First-principles data

formula & space group & theory & remark & result \\
\hline
cadmium monoantimonide & No. 61 & r²SCAN & - & unit cell volume 470.6 Å³; number of atoms in the cell 16; volume per atom 29.41 Å³ \\
Na$_{4}$RbCsO$_{3}$ & No. 107 & r²SCAN & - & volume of the unit cell 316.6 Å³; number of atoms in the cell 18; volume per atom 17.59 Å³ \\
Co$_{4}$Hf$_{3}$As$_{4}$ & No. 6 & r²SCAN & - & cell volume V (11 atoms) 171.9 Å³ \\
InBP$_{2}$ & No. 160 & GGA-PBEsol & - & cell volume V (hexagonal axes, 12 atoms) 214.3 Å³ \\
GaAlLu$_{2}$O$_{6}$ & No. 8 & MACE-MPA-0 (machine-learned potential) & - & cell volume V 244.5 Å³; number of formula units Z 2 \\
CaHf2S4 & R-3m & r²SCAN+rVV10 & - & cell volume V (hexagonal axes) 429.2 Å³; number of formula units Z 3 \\
scheelite SrWO4 & I41/a & LDA & - & unit cell volume (Z = 4) 330.4 Å³; volume per atom 13.77 Å³ \\
MgGa2Bi & P4/mmm & r²SCAN & - & volume of the unit cell 90.92 Å³; number of atoms in the cell 4 \\
2H-tungsten(IV) telluride & No. 194 & rev-vdW-DF2 & - & unit cell volume (6 atoms) 152.8 Å³; volume per atom 25.47 Å³ \\
beryllium diphosphide & No. 14 & r²SCAN & - & unit cell volume 390.2 Å³; number of formula units Z 8 \\
Mg$_{3}$Zn$_{3}$Se$_{5}$Te & No. 12 & GGA-PBEsol & - & unit-cell volume (24 atoms) 483.4 Å³ \\
CoDyHg3 & Pm-3m & GGA-PBE & - & volume of the unit cell 319.5 Å³; number of formula units Z 3 \\
Mn$_{3}$ZnO$_{7}$ & No. 173 & r²SCAN & - & cell volume (Z = 4) 458.0 Å³ \\
beta-tin Si & I41/amd & PET-OMat-S (machine-learned potential) & - & unit-cell volume (4 atoms) 61.22 Å³ \\
Nb$_{2}$CAs MAX phase & - & r²SCAN0 & - & unit-cell volume 112.7 Å³; number of atoms in the cell 8 \\
In$_{2}$SeS$_{2}$ & No. 109 & r²SCAN & - & volume of the unit cell 625.0 Å³; number of formula units Z 4 \\
AlGa$_{2}$YN$_{4}$ & No. 6 & GGA-PBEsol & - & unit cell volume (Z = 1) 100.6 Å³ \\
Ti$_{2}$Zr$_{8}$Sb$_{7}$ & No. 162 & r²SCAN & - & unit cell volume 369.4 Å³; number of formula units Z 1 \\
Mg$_{3}$CaSe$_{4}$ & No. 6 & HSEsol & - & cell volume V (8 atoms) 222.6 Å³ \\
Hg$_{4}$S$_{2}$SeTe & No. 38 & r²SCAN & - & unit-cell volume 466.8 Å³; number of atoms in the cell 16 \\
PdNbGe & No. 129 & r²SCAN & - & volume of the conventional unit cell 100.2 Å³; number of formula units Z 2 \\
TiSSe & No. 186 & PBE+D3(BJ) & - & unit-cell volume 118.1 Å³; number of atoms in the cell 6 \\
TiNb4 & R-3m & GGA-PBEsol & - & unit cell volume (hexagonal axes, Z = 3) 259.5 Å³; volume per atom 17.30 Å³ \\
CuNiCoMo & No. 119 & EAM (force field) & - & volume of the conventional unit cell 98.39 Å³; number of atoms in the cell 8; volume per atom 12.30 Å³ \\
chalcopyrite-type zinc tin diphosphide & - & r²SCAN & - & cell volume V (16 atoms) 361.6 Å³ \\
TaCrC$_{2}$ & No. 174 & PET-OMat-S (machine-learned potential) & - & volume of the conventional unit cell 126.9 Å³; number of formula units Z 3; volume per atom 10.58 Å³ \\
In$_{2}$Sc$_{6}$N & No. 225 & TM & - & unit-cell volume 720.8 Å³; number of formula units Z 4 \\
FeTiO$_{3}$ & No. 161 & GGA-PBE & not the ground state & unit-cell volume (hexagonal axes, 30 atoms) 315.1 Å³ \\
SiGe8C & R3m & PET-OMAD-S (machine-learned potential) & - & volume of the conventional unit cell (hexagonal axes) 605.9 Å³; number of atoms in the cell 30; volume per atom 20.20 Å³ \\
PtBaLi & No. 129 & r²SCAN & - & conventional cell volume (6 atoms) 147.9 Å³ \\
TlNa$_{2}$KCl$_{6}$ & No. 146 & r²SCAN+rVV10 & - & unit cell volume (hexagonal axes, 30 atoms) 810.3 Å³; volume per atom 27.01 Å³ \\
Al$_{3}$Ru$_{2}$Mg & No. 123 & r²SCAN+D3(BJ)-ATM+SOC & - & unit cell volume 87.36 Å³; number of formula units Z 1 \\